Simulation summary

| Compound | Space group | Method | Remark | Result |
|---|---|---|---|---|
| tetragonal intermetallic ZrRhAg2 | I4/mmm | r2SCAN meta-GGA | - | volume of the conventional unit cell (Z = 2) 135.8 Å³ |
| orthorhombic LiGePS | Pca2_1 | r2SCAN meta-GGA | - | volume of the conventional unit cell (16 atoms) 326.4 Å³ |
| rhombohedral lead tin sulfide (PbSnS2) | R-3m | PET-MAD-S 1.6 (machine-learned potential) | - | volume of the conventional unit cell (hexagonal axes, Z = 3) 309.4 Å³; volume per atom 25.78 Å³ |
| SrAgSb | P63/mmc | HSE06 hybrid DFT | - | volume of the conventional unit cell 172.3 Å³; number of atoms in the cell 6; volume per atom 28.71 Å³ |
| Cu2ScSb2O4Se2 | I4/mmm | r²SCAN+rVV10 | - | volume of the conventional unit cell 329.8 Å³; number of atoms in the cell 22 |
| 2H-WS2 | P6_3/mmc | optB88-vdW | - | volume of the conventional unit cell (Z = 2) 110.6 Å³ |
| orthorhombic tungsten telluride (WTe2) | Pmn2_1 | PBE+D3(BJ) | - | volume of the conventional unit cell 294.3 Å³; number of formula units Z 4; volume per atom 24.52 Å³ |
| tetragonal AlNb2SiAs2 | P-4m2 | GGA-PBEsol | - | volume of the conventional unit cell 98.34 Å³; number of formula units Z 1 |
| trigonal yttrium aluminum silicide (YAl2Si2) | P-3m1 | r²SCAN+rVV10 | - | volume of the conventional unit cell 99.45 Å³; number of atoms in the cell 5 |
| tetragonal copper scandium gallium selenide (Cu2ScGaSe4) | I-42m | MACE-MPA-0+D3(BJ) (machine-learned potential) | - | volume of the conventional unit cell (Z = 2) 362.5 Å³; volume per atom 22.66 Å³ |
| GaAl3InBAs6 | Cm | r²SCANh+SOC | - | volume of the conventional unit cell 527.3 Å³; number of atoms in the cell 24 |
| orthorhombic NbTlOF4 | Pbcm | r²SCAN+rVV10 | - | volume of the conventional unit cell (28 atoms) 438.8 Å³ |
| tetragonal gadolinium manganese silicide (GdMnSi) | P4/nmm | GGA-PBEsol | - | volume of the conventional unit cell 107.6 Å³; number of atoms in the cell 6 |
| orthorhombic tantalum niobium oxide (TaNbO5) | Pmn2_1 | GGA-PBEsol | - | volume of the conventional unit cell 193.7 Å³; number of formula units Z 2 |
| triclinic Sn4Zn4SbP7 | P1 | MACE-MPA-0+D3(BJ) (machine-learned potential) | - | volume of the conventional unit cell (16 atoms) 375.8 Å³ |
| monoclinic hafnium tin oxide (Hf2SnO6) | C2 | rSCAN | - | volume of the conventional unit cell (18 atoms) 414.1 Å³ |
| tetragonal zirconium copper silicide (Zr2CuSi) | I4_1md | r2SCAN meta-GGA | - | volume of the conventional unit cell 286.1 Å³; number of atoms in the cell 16 |
| monoclinic barium plutonium chloride (BaPuCl5) | C2/c | r²SCAN+U | - | volume of the conventional unit cell 1063 Å³; number of atoms in the cell 28 |
| tetragonal silver bismuth fluoride (AgBiF4) | P4/mmm | SevenNet-l3i5 (machine-learned potential) | - | volume of the conventional unit cell (Z = 1) 95.76 Å³ |
| orthorhombic intermetallic Ta2MnVPt4 | Cmmm | PET-OMat-S (machine-learned potential) | - | volume of the conventional unit cell 243.6 Å³; number of atoms in the cell 16 |
| 2H-AlAgO2 | - | PBEsol+D3(BJ) | - | volume of the conventional unit cell 86.46 Å³; number of formula units Z 2 |
| CdZnSb4 | F222 | r²SCAN+rVV10 | - | volume of the conventional unit cell (24 atoms) 701.5 Å³ |
| hexagonal yttrium nickel telluride (Y2Ni2Te) | P-6m2 | r2SCAN meta-GGA | - | volume of the conventional unit cell (5 atoms) 111.1 Å³; volume per atom 22.22 Å³ |
| monoclinic platinum lithium silver hydride (Pt2Li3AgH4) | C2 | DFT-LDA | doubtful | volume of the conventional unit cell 192.4 Å³; number of formula units Z 2; volume per atom 9.622 Å³ |
| monoclinic CrCuP2S6 | P2_1/c | r²SCAN+rVV10 | - | volume of the conventional unit cell 787.2 Å³; number of atoms in the cell 40 |
| monoclinic In4S2Se3Te | Pm | rev-vdW-DF2 | - | volume of the conventional unit cell (10 atoms) 268.4 Å³ |
| Na2LaYS4 | P2/m | GGA-PBEsol | - | volume of the conventional unit cell 187.5 Å³; number of atoms in the cell 8 |
| orthorhombic strontium zirconium tin oxide (Sr2ZrSnO6) | Amm2 | rigid-ion Morse (force field) | - | volume of the conventional unit cell (Z = 2) 279.1 Å³ |
| CaAg2US4 | Cm | r2SCAN meta-GGA | - | volume of the conventional unit cell (Z = 4) 713.9 Å³ |
| Dy3GaO6 | Cmc21 | HSE06 hybrid DFT | - | volume of the conventional unit cell 528.0 Å³; number of formula units Z 4 |
| rhombohedral zinc hafnium oxide (ZnHfO3) | R-3 | MACE-MPA-0 (machine-learned potential) | - | volume of the conventional unit cell (hexagonal axes) 356.6 Å³; number of atoms in the cell 30 |
| hexagonal intermetallic ScRhGa | P-6m2 | DFT-LDA | - | volume of the conventional unit cell (3 atoms) 47.63 Å³ |